Calculations on MgRuIn in Amm2, No. 38 with PBEsol yield an electronic density of states near the Fermi level (within about 0.2 eV) of 0.430 states/eV per atom. With PBEsol, we obtain for a Bi dopant on a Mn site in L21 MnCo2Al (substituted fraction x = 1/8) an electronic density of states near the Fermi level (within about 0.4 eV) of 0.596 states/eV per atom, a spin polarisation in the vicinity of the Fermi level of 64.59 %, a net spin magnetisation per cell of 30.04 μB and a maximum atom-resolved spin moment of 2.763 μB. With r2SCAN, we obtain for GaRh3O6 in P2/m, No. 10 a second-order elastic constant C11 of 489 GPa, a second-order elastic constant C12 of 186 GPa, a second-order elastic constant C13 of 115 GPa, a second-order elastic constant C22 of 384 GPa, a second-order elastic constant C23 of 124 GPa and a second-order elastic constant C33 of 369 GPa. With r2SCAN, we obtain for CaTaGe3 in P6_3/mmc, No. 194 a Drude plasma energy ħΩ_p of 3.29 eV, an RMS Fermi velocity of 6.01 ×10⁵ m/s, a product of resistivity and mean free path of 28.5 ×10⁻¹⁶ Ω m², a minimum plasma frequency of 2.99 eV, a Drude plasma energy (maximum over directions) of 3.44 eV and a figure of merit ρλ along the optimal transport axis of 27.2 ×10⁻¹⁶ Ω m². Calculations on Zr2NiSb2 in P6_3/mmc, No. 194 with r2SCAN yield a color coordinate L* of 75, a CIELAB red-green coordinate a* of -3, a CIELAB yellow-blue coordinate b* of 3 and a CIE 1976 a,b chroma of 4. Calculations on the a-Al2O3/crystalline TaTiC2 interface with r2SCAN with HSE06 band edges (remark: a learned potential made the glass; doubtful) yield an EF − Ev at the interface of 4.289 eV. Calculations on the (31-1) surface of Ho2Mo2C3 in C2/m, No. 12 with r2SCAN yield a work function Φ of 3.5 eV. Calculations on Fr4ZnP2 in R-3m, No. 166 with HSE06 yield a calculated band gap of 0.9 eV. With r2SCAN, we obtain for Ti2Ru3Ga in P4/mmm, No. 123 a color coordinate L* of 79, a CIELAB red-green coordinate a* of -1, a CIELAB yellow-blue coordinate b* of -3 and a CIE 1976 a,b chroma of 3. With r2SCAN+rVV10, we obtain for C6H4CuN6O4 in C2/m, No. 12 a bandgap pressure coefficient αP of 6.3 meV/GPa, a calculated ∂Eg/∂(ln V) of -0.11 eV, a calculated volume deformation potential of the minimum direct band gap of -0.13 eV, a logarithmic volume derivative of the magnetic moment of -0.11 and a bulk modulus under hydrostatic loading of 17.8 GPa. With r2SCAN, we obtain for YIrSi in P4/nmm, No. 129 an Y 4d PDOS at EF (states/eV/Y atom) of 0.58, an Ir 5d PDOS at EF (states/eV/Ir atom) of 0.16 and a Si 3p PDOS at EF (states/eV/Si atom) of 0.21. Calculations on SrCr2F6 in C2/m with r2SCAN+U yield a maximum spin moment within an atomic sphere of 3.09 μB.